{"compound": "GaInCu₂Te₄", "space_group": "No. 82", "method": "r2SCAN", "net spin moment [μB per atom]": 0.00}